Computed values

Compound	Space group	System	Method	Remark	Result
Ge1 N2 Ti4 Zn1	P$\bar{6}$m2	-	r²SCAN	-	resistivity times mean free path along worst axis 45.5 ×10⁻¹⁶ Ω m²
Li$_8$SrCaBi$_4$ intermetallic	P2/m	-	MACE-MPA-0 (machine-learned potential)	-	bulk modulus 28 GPa
sodium silver hafnium fluoride NaAgHfF$_6$	P$\bar{3}$1c	-	r²SCAN	-	energy above hull 53 meV/atom; cohesive energy 4.92 eV/atom; density 5.08 g/cm³; formation energy with spin-orbit coupling -3.182 eV/atom
ZrSe$_3$ (zirconium triselenide)	P2$_1$/m	electron transport	HSE06+SOC	-	highest power factor over relaxation time (300 K) 22 ×10¹⁰ W/(m K² s); highest power factor over relaxation time (600 K) 56 ×10¹⁰ W/(m K² s); highest power factor over relaxation time (900 K) 110 ×10¹⁰ W/(m K² s)
Zr2Ga3	Fdd2	dilute Sn solute	r²SCAN	it replaces Ga	heat of solution at saturation 0.41 eV; change of volume 7.7 Å³ per solute atom
LaCo$_5$Zn$_7$ intermetallic	Imm2	-	r²SCAN	-	states at the Fermi level 0.49 per eV per atom
Cr1 F6 Sb1	R$\bar{3}$	at the lattice parameters of MoSbF$_6$	PBEsol	-	net moment 0.38 μB/atom
AgSbF$_6$ (silver hexafluoroantimonate)	R$\bar{3}$	-	HSE06	-	calculated band gap 4.12 eV